First-principles data

orthorhombic HoBiS3 [Pnma, #62]
functional: r²SCAN+rVV10
unit-cell volume (Z = 4): 455.6 Å³
volume per atom: 22.78 Å³

monoclinic ScBiSb2Se6 [Cm, #8]
functional: rVV10
unit-cell volume: 559.1 Å³
number of atoms in the cell: 20

delta-yttrium sulfide [P21/m, #11]
functional: optB86b-vdW
unit-cell volume: 704.4 Å³
number of atoms in the cell: 30

monoclinic aluminum sulfide (Al2S3) [Cc, #9]
functional: SOGGA
unit-cell volume (20 atoms): 418.0 Å³
volume per atom: 20.90 Å³

monoclinic TlFeS2 [C2/m, #12]
functional: MS0
remark: not the ground state; doubtful
unit-cell volume: 362.7 Å³
number of formula units Z: 4
volume per atom: 22.67 Å³

tetragonal Cs2K2OAt2 [I4/mmm, #139]
functional: PET-MAD-S 1.6 (machine-learned potential)
unit-cell volume (Z = 2): 619.1 Å³

rhombohedral Ga2NP [R3m, #160]
functional: PBE
unit-cell volume (hexagonal axes): 196.8 Å³
number of atoms in the cell: 12
volume per atom: 16.40 Å³

rhombohedral CdMg4S5 [R3m, #160]
functional: BLYP
unit-cell volume (hexagonal axes): 732.7 Å³
number of formula units Z: 3

orthorhombic Rb2PtS2 [Immm, #71]
functional: PBEsol
unit-cell volume: 256.3 Å³
number of formula units Z: 2

monoclinic Bi2Br4ICl [Cm, #8]
functional: HSE06+D3
unit-cell volume: 610.3 Å³
number of formula units Z: 2

monoclinic Ba8RhN2 [C2/m, #12]
functional: r²SCAN+rVV10
unit-cell volume (Z = 2): 1079 Å³
volume per atom: 49.05 Å³

monoclinic RhPt2Pd2Au3 [P2/m, #10]
functional: PET-OMat-S (machine-learned potential)
unit-cell volume (Z = 1): 129.0 Å³
volume per atom: 16.13 Å³

rhombohedral CsBiS2 [R3m, #160]
functional: PBEsol
unit-cell volume (hexagonal axes, Z = 3): 355.7 Å³

monoclinic YRhWO6 [P21/c, #14]
functional: r²SCAN+rVV10
unit-cell volume: 419.8 Å³
number of atoms in the cell: 36

hexagonal La8IrGa3 [P63mc, #186]
functional: r²SCAN
unit-cell volume: 724.6 Å³
number of formula units Z: 2

trigonal Ba3MgRh2O9 [P-3m1, #164]
functional: r²SCAN
unit-cell volume: 195.4 Å³
number of formula units Z: 1